Calculated properties

Q: What does r2SCAN+rVV10 give for CuLi2NdOSSe (Pmmn)?
A: The conventional cell volume is 227.6 Å³ and the number of atoms in the cell is 14.

Q: What does rev-vdW-DF2 give for CrSe8Zr3 (P-3m1)?
A: The conventional cell volume (12 atoms) is 284.5 Å³.

Task: estimate the r2SCAN result for FeH6MnRb2 (P-3m1).
Answer: conventional cell volume (Z = 1) 148.7 Å³ and volume per atom 14.87 Å³

Task: estimate the PET-MAD-S 1.6 (machine-learned potential) result for ZrTiO4 (Pmma).
Answer: conventional cell volume (12 atoms) 154.3 Å³

Task: estimate the r2SCAN+SOC result for Nb4W3 (R-3m).
Answer: conventional cell volume (hexagonal axes) 355.0 Å³ and number of formula units Z 3

Q: What does PET-OMAD-S (machine-learned potential) give for tantalum monophosphide (P-6m2)?
A: The conventional cell volume (Z = 1) is 30.91 Å³.

Task: estimate the HSE12 result for Au2Nb2Ta (Fmmm).
Answer: conventional cell volume 350.2 Å³ and number of formula units Z 4

Q: What does rev-vdW-DF2 give for CGe2Si (P-6m2)?
A: The conventional cell volume is 81.11 Å³, the number of formula units Z is 1 and the volume per atom is 20.28 Å³.

Q: What does r2SCAN give for lithium borocarbide (I41md)?
A: The conventional cell volume (12 atoms) is 81.36 Å³.

Q: What does PET-OMat-S (machine-learned potential) give for B2 CoTi (Pm-3m)?
A: The conventional cell volume (2 atoms) is 26.52 Å³ and the volume per atom is 13.26 Å³.

Task: estimate the r2SCAN+rVV10 result for Ge2SSe (P21/m).
Answer: conventional cell volume 178.9 Å³ and number of atoms in the cell 8

Task: estimate the PBEsol result for cotunnite-type CaH2 (Pnma).
Answer: conventional cell volume 137.1 Å³ and number of formula units Z 4

Q: What does PET-MAD-S 1.6 (machine-learned potential) give for AuScSe2 (P3m1)?
A: The conventional cell volume (4 atoms) is 104.4 Å³.

Task: estimate the r2SCAN+rVV10 result for C3H5N9O4 (P21/m).
Answer: conventional cell volume (42 atoms) 385.1 Å³ and volume per atom 9.170 Å³

Task: estimate the r2SCAN result for N2VW (P3m1).
Answer: conventional cell volume 44.99 Å³ and number of formula units Z 1

Task: estimate the r2SCAN+D3(BJ)-ATM result for CuGaHg2Te4 (I-42m).
Answer: conventional cell volume 492.0 Å³ and number of atoms in the cell 16